DFT results

When amorphous Ti92Hf8 oxide is calculated with r2SCAN+rVV10 (remark: a learned potential made the glass), the harmonic phonon specific heat at 500 K is 0.728 J/g·K and the harmonic phonon specific heat at 600 K is 0.755 J/g·K.